{"formula": "Hf2TiS6", "sg": "C2/m", "case": "electrons", "xc": "r2SCAN with spin–orbit coupling", "remark": "The undoped crystal's own electrons and holes change the coefficient by 10 μV/K or more up to 10¹⁸ per cm³ at 600 K and up to 10¹⁹ at 900 K, and the second set's often at heavier doping and lower temperature too. Those values, of which some even have their sign reversed, hang on the gap, and on giving electrons and holes the same relaxation time. r2SCAN usually makes a gap too narrow. HSE06 gives these bands a gap of 1.28 eV", "thermopower at 600 K for a doping level of 1e+18 cm⁻³ [μV/K]": -546, "thermopower at 600 K for a doping level of 1e+19 cm⁻³ [μV/K]": -497, "thermopower at 600 K for a doping level of 1e+20 cm⁻³ [μV/K]": -304, "thermopower at 600 K for a doping level of 1e+21 cm⁻³ [μV/K]": -126}
{"formula": "a-HfAlZrLaON (19.4 at.% Hf, 10.1 at.% Al, 5.8 at.% Zr, 3.5 at.% La, 42.3 at.% O and 19 at.% N)", "xc": "r2SCAN+rVV10", "remark": "a learned potential made the glass", "phonon heat capacity C_v(500 K) in the harmonic approximation [J/(g K)]": 0.387, "phonon heat capacity C_v(600 K) in the harmonic approximation [J/(g K)]": 0.401}
{"formula": "Ba3Sr2Ca4", "sg": "C2/m", "xc": "r2SCAN", "worst-axis ρ_0λ [×10⁻¹⁶ Ω m²]": 65.1, "current spin polarisation P [%]": 25}
{"formula": "Ni8GaSb2", "sg": "C2/m", "xc": "r2SCAN", "avg. Bader charge (Ni) [e]": -0.11, "avg. Bader charge (Ga) [e]": 0.40, "avg. Bader charge (Sb) [e]": 0.24}
{"formula": "Na3NbF8", "sg": "C2/c", "xc": "r2SCAN shifted to the HSE06 gap", "refractive index in the long-wavelength limit": 1.50, "ε_∞": 2.25, "refractive index at a wavelength of 589 nm": 1.51, "optical birefringence (λ → ∞)": 0.033, "birefringence (λ = 589 nm)": 0.034, "Abbe value": 62}
{"formula": "Mg2RuH4", "sg": "Cmcm", "xc": "r2SCAN", "root-mean-square displacement of magnesium atoms along a at 298 K [Å]": 0.096, "root-mean-square displacement of magnesium atoms along b at 298 K [Å]": 0.088, "rms displacement of Mg along c at 298 K [Å]": 0.092, "root-mean-square displacement of ruthenium atoms along a at 298 K [Å]": 0.069, "root-mean-square displacement of ruthenium atoms along b at 298 K [Å]": 0.065, "rms displacement of Ru along c at 298 K [Å]": 0.066}
{"formula": "Ba3Ti4Nb4O21", "sg": "C2/c", "xc": "r2SCAN", "b-axis hole effective mass [m0]": 3.1, "a-axis hole mass m_h,a [m0]": 3.2, "m_h* (∥ c) [m0]": 20}
{"formula": "cubic zinc telluride", "case": "W_i defect", "xc": "HSE06", "300 K emission peak width (FWHM) for capture of a CBM electron by the +2 charge state [eV]": 0.22}
{"formula": "wurtzite zinc(II) oxide", "sg": "P63mc", "case": "O_i defect, at the chemical potential limit most favorable to the defect", "xc": "r2SCAN with HSE06 band edges", "remark": "further charges may be stable", "ΔE_f(q = 0) with the Fermi energy at the VBM [eV]": 2.96, "ΔE_f(q = -1) with the Fermi energy at the VBM [eV]": 5.61, "ΔE_f(q = -2) with the Fermi energy at the VBM [eV]": 7.90}
{"formula": "hafnium zirconate", "sg": "Pc", "case": "(La_Hf + Sc_Hf) complex, ordered alloy structure", "xc": "r2SCAN", "remark": "the host may rearrange around La_Hf–Sc_Hf(0)", "metastable ε(-1/0) − E_v [eV]": 0.56}
{"formula": "Cs2PdAs2", "sg": "Cmcm", "case": "calculated at 300 K", "xc": "r2SCAN+rVV10", "phononic part of the thermal conductivity [W/(m·K)]": 0.70, "isotopically pure κ_ph [W/(m·K)]": 0.71, "κ_ph with boundary scattering for 100 nm grains [W/(m·K)]": 0.60, "thermal diffusivity of the lattice [mm²/s]": 0.58, "volumetric heat capacity at constant volume [MJ/(m³ K)]": 1.21, "heat-capacity-weighted anharmonic phonon linewidth as a percentage of frequency": 3.1}
{"formula": "TiTaN2", "sg": "Pmmn", "case": "constrained to the TiMoN2 lattice", "xc": "r2SCAN+rVV10", "theoretical E_g [eV]": 0.00}